Simulation summary

r2SCAN+rVV10 gives orthorhombic lead monoxide (space group Pmn21, No. 31) a vibrational Helmholtz energy A_vib at 50 K of 37 meV/atom, a vibrational Helmholtz energy A_vib at 100 K of 31 meV/atom, a vibrational Helmholtz energy A_vib at 200 K of 10 meV/atom, a vibrational Helmholtz energy A_vib at 298 K of -22 meV/atom, a vibrational Helmholtz energy A_vib at 600 K of -159 meV/atom and a vibrational Helmholtz energy A_vib at 1000 K of -399 meV/atom.
r2SCAN+U predicts that orthorhombic cobalt(II) orthoborate (space group P21212, No. 18) has a vibrational Helmholtz energy A_vib at 50 K of 91 meV/atom, a vibrational Helmholtz energy A_vib at 100 K of 90 meV/atom, a vibrational Helmholtz energy A_vib at 200 K of 83 meV/atom, a vibrational Helmholtz energy A_vib at 298 K of 70 meV/atom, a vibrational Helmholtz energy A_vib at 600 K of -2 meV/atom and a vibrational Helmholtz energy A_vib at 1000 K of -149 meV/atom.
r2SCAN meta-GGA gives tetragonal Ag6 Cr1 O8 Si1 (space group I41/amd, No. 141) a vibrational Helmholtz energy A_vib at 50 K of 58 meV/atom, a vibrational Helmholtz energy A_vib at 100 K of 54 meV/atom, a vibrational Helmholtz energy A_vib at 200 K of 37 meV/atom, a vibrational Helmholtz energy A_vib at 298 K of 12 meV/atom, a vibrational Helmholtz energy A_vib at 600 K of -102 meV/atom and a vibrational Helmholtz energy A_vib at 1000 K of -310 meV/atom.
r2SCAN meta-GGA gives Zr9Co7In14 (space group Fm-3m) a vibrational Helmholtz energy A_vib at 50 K of 26 meV/atom, a vibrational Helmholtz energy A_vib at 100 K of 21 meV/atom, a vibrational Helmholtz energy A_vib at 200 K of -1 meV/atom, a vibrational Helmholtz energy A_vib at 298 K of -35 meV/atom, a vibrational Helmholtz energy A_vib at 600 K of -180 meV/atom and a vibrational Helmholtz energy A_vib at 1000 K of -434 meV/atom.
r2SCAN meta-GGA predicts that monoclinic Cu2 Mg1 S3 Se1 Si1 (space group Cm, No. 8) has a vibrational Helmholtz energy A_vib at 50 K of 42 meV/atom, a vibrational Helmholtz energy A_vib at 100 K of 39 meV/atom, a vibrational Helmholtz energy A_vib at 200 K of 23 meV/atom, a vibrational Helmholtz energy A_vib at 298 K of -2 meV/atom, a vibrational Helmholtz energy A_vib at 600 K of -121 meV/atom and a vibrational Helmholtz energy A_vib at 1000 K of -337 meV/atom.
r2SCAN meta-GGA gives double perovskite Ba2ScSbO6 a vibrational Helmholtz energy A_vib at 50 K of 58 meV/atom, a vibrational Helmholtz energy A_vib at 100 K of 56 meV/atom, a vibrational Helmholtz energy A_vib at 200 K of 45 meV/atom, a vibrational Helmholtz energy A_vib at 298 K of 26 meV/atom, a vibrational Helmholtz energy A_vib at 600 K of -69 meV/atom and a vibrational Helmholtz energy A_vib at 1000 K of -252 meV/atom.
r2SCAN meta-GGA gives monoclinic Au3 O4 (space group P21/c, No. 14) a vibrational Helmholtz energy A_vib at 50 K of 56 meV/atom, a vibrational Helmholtz energy A_vib at 100 K of 53 meV/atom, a vibrational Helmholtz energy A_vib at 200 K of 39 meV/atom, a vibrational Helmholtz energy A_vib at 298 K of 17 meV/atom, a vibrational Helmholtz energy A_vib at 600 K of -88 meV/atom and a vibrational Helmholtz energy A_vib at 1000 K of -283 meV/atom.
r2SCAN+rVV10 predicts that monoclinic SrHPO3·H2O (space group P21/c, No. 14) has a vibrational Helmholtz energy A_vib at 50 K of 151 meV/atom, a vibrational Helmholtz energy A_vib at 100 K of 150 meV/atom, a vibrational Helmholtz energy A_vib at 200 K of 141 meV/atom, a vibrational Helmholtz energy A_vib at 298 K of 127 meV/atom, a vibrational Helmholtz energy A_vib at 600 K of 58 meV/atom and a vibrational Helmholtz energy A_vib at 1000 K of -79 meV/atom.
r2SCAN meta-GGA gives monoclinic Cs1 Er1 O7 P2 (space group P21/c, No. 14) a vibrational Helmholtz energy A_vib at 50 K of 84 meV/atom, a vibrational Helmholtz energy A_vib at 100 K of 82 meV/atom, a vibrational Helmholtz energy A_vib at 200 K of 70 meV/atom, a vibrational Helmholtz energy A_vib at 298 K of 51 meV/atom, a vibrational Helmholtz energy A_vib at 600 K of -39 meV/atom and a vibrational Helmholtz energy A_vib at 1000 K of -210 meV/atom.
r2SCAN meta-GGA gives monoclinic Ag1 O4 Te1 (space group P21/c, No. 14) a vibrational Helmholtz energy A_vib at 50 K of 66 meV/atom, a vibrational Helmholtz energy A_vib at 100 K of 64 meV/atom, a vibrational Helmholtz energy A_vib at 200 K of 55 meV/atom, a vibrational Helmholtz energy A_vib at 298 K of 39 meV/atom, a vibrational Helmholtz energy A_vib at 600 K of -48 meV/atom and a vibrational Helmholtz energy A_vib at 1000 K of -219 meV/atom.
r2SCAN+rVV10 gives orthorhombic Cd4 S1 Te3 (space group Pmn21, No. 31) a vibrational Helmholtz energy A_vib at 50 K of 20 meV/atom, a vibrational Helmholtz energy A_vib at 100 K of 12 meV/atom, a vibrational Helmholtz energy A_vib at 200 K of -18 meV/atom, a vibrational Helmholtz energy A_vib at 298 K of -59 meV/atom, a vibrational Helmholtz energy A_vib at 600 K of -229 meV/atom and a vibrational Helmholtz energy A_vib at 1000 K of -514 meV/atom.
r2SCAN+rVV10 gives Mg2CdZn2Se5 (space group Imm2) a vibrational Helmholtz energy A_vib at 50 K of 29 meV/atom, a vibrational Helmholtz energy A_vib at 100 K of 25 meV/atom, a vibrational Helmholtz energy A_vib at 200 K of 3 meV/atom, a vibrational Helmholtz energy A_vib at 298 K of -29 meV/atom, a vibrational Helmholtz energy A_vib at 600 K of -171 meV/atom and a vibrational Helmholtz energy A_vib at 1000 K of -419 meV/atom.